Calculated properties

Crystal	Space group	System	Theory	Remark	Result
MgTiIrGa	F-43m	CB electrons	r2SCAN + SOC	The undoped crystal's own electrons and holes change the coefficient by 10 μV/K or more up to 10¹⁹ per cm³ at 900 K, and the second set's often at heavier doping and lower temperature too. Those values hang on the gap, and on giving electrons and holes the same relaxation time. HSE06 gives these bands a gap of 1.49 eV	S (300 K, doping 1e+18 cm⁻³) -741 μV/K; S (300 K, doping 1e+19 cm⁻³) -543 μV/K; S (300 K, doping 1e+20 cm⁻³) -350 μV/K; S (300 K, doping 1e+21 cm⁻³) -181 μV/K
CrNi14Al	P4/mmm	-	r²SCAN	-	Cr magnetic moment -2.57 μB; Al magnetic moment -0.03 μB